{"formula": "ZnMn2Se4", "sg": "Fd-3m, No. 227", "xc": "DFT (r2SCAN)", "elastic constant (C11) [GPa]": 78.0, "elastic constant (C12) [GPa]": 63.6, "elastic constant (C44) [GPa]": 34.3}